Simulation summary

Task: estimate the DFT-PBE result for Ga4Al6Sn (I4/mmm) (wavelength: 633, thickness: 10).
Answer: chroma C* 0.00, share of sunlight that a flat surface absorbs 7 %, transmittance of daylight through a film 10 nm thick 10 %, width of the hyperbolic range of photon energy 0.00 eV, contrast of the reflectance between polarisations at 633 nm 1 points and mean absorption of a small sphere in water from 400 to 700 nm 2.0 μm² per μm³